First-principles data

| Formula | Symmetry | Case | Method | Result |
|---|---|---|---|---|
| Ba2YAlSe5 | P-1 | Mg on Y's site | r2SCAN+rVV10 with HSE06 band edges | no. of unpaired electrons for defect charge +1 0.00; no. of unpaired electrons for defect charge 0 1; no. of unpaired electrons for defect charge -1 0.00 |
| C2H2O4 | P21/c | - | r2SCAN+rVV10 | V$_{zz}$ at the C nucleus 3.61 ×10²¹ V/m²; asymmetry parameter of the electric field gradient at C 0.62; V$_{zz}$ at the H nucleus 2.29 ×10²¹ V/m²; asymmetry parameter of the electric field gradient at H 0.17; absolute value of eQV_zz/h at the hydrogen nucleus 0.159 MHz; highest H NQR frequency 0.126 MHz |